First-principles data

BaCu₂Sn₂ (C2/m) was studied in r2SCAN, where its magnetic moment equals 0.00 μB/formula unit.